First-principles data

Crystal & Method & Shear modulus [GPa] & Young's modulus [GPa] \\
\hline
CrB-type ScGa & r2SCAN meta-GGA & 52 & 129 \\